With r2SCAN, we obtain for KZn(SO₄)F (space group C2/c, monoclinic) a M_tot of 0.00 μB per formula unit.

With r2SCAN, we obtain for gallium titanium tantalum oxide (GaTiTaO₆) (space group P4₂nm, tetragonal) a magnetic moment of 0.00 μB/formula unit.

With r²SCAN+U, we obtain for Ba12Cr10O25(BO3)2 (space group R3) (remark: the magnetic order is undecided) a M_tot per f.u. of 0.00 μ_B.

Calculations on YInBi₂ intermetallic (space group P2₁/m, monoclinic) with r²SCAN+rVV10 yield a magnetic moment per formula unit of 0.00 μB.

Calculations on AgIn2SbTe2 (space group I-4m2) with r²SCAN+rVV10 yield a net moment per formula unit of 0.00 μB.

With HSE06, we obtain for tetragonal BaCN₂ a M_tot per f.u. of 0.00 μ_B.

With PBEsol, we obtain for Ti₂CoNi intermetallic (space group P4/mmm, tetragonal) a total magnetic moment of 0.00 μB per formula unit.

With r2SCAN, we obtain for RbGdO2 (space group R-3m) a total magnetic moment of 0.00 μB/formula unit.

With r2SCAN, we obtain for Sc₃Tc intermetallic (space group P6₃/mmc, hexagonal) a net magnetic moment of 0.00 μB/formula unit.

Calculations on Fe₄CoSn₄ intermetallic (space group I4/m, tetragonal) with r2SCAN yield a magnetic moment per formula unit of 0.00 μB.

Calculations on Li11Ti24N36 (space group Cmmm) with r2SCAN yield a net magnetic moment of 0.00 μB/formula unit.

Calculations on Bi16Ti15SiO56 (space group P-1) with r2SCAN yield a magnetic moment of 0.00 μB per formula unit.